PbNi2Sc2 (space group Cmmm, #65), compare: mixture by RPBE -> RPBE equilibrium volume 19.03 Å^3/atom, formation energy computed using the RPBE functional -0.459 eV per atom
SnIn3O6 (space group R-3, #148), compare: mixture by RPBE -> RPBE equilibrium volume 14.46 Å^3/atom, formation energy computed using the RPBE functional -1.310 eV per atom